With HSE06 + SOC, we obtain for Zn0.375Mg0.625Se/In0.3125Al0.6875As0.9375Sb0.0625 on InP(110) a valence band offset ΔEv (positive if lower in In0.3125Al0.6875As0.9375Sb0.0625) of -1.379 eV, a calculated band gap of Zn0.375Mg0.625Se of 2.878 eV and a calculated band gap of In0.3125Al0.6875As0.9375Sb0.0625 of 1.540 eV.
With a dielectric-dependent hybrid + SOC, we obtain for the CaZrO3/KNbO3 heterojunction grown on CaZrO3(001) a valence band offset ΔEv (positive if lower in KNbO3) of -0.548 eV, a calculated band gap of CaZrO3 of 6.155 eV and a calculated band gap of KNbO3 of 2.868 eV.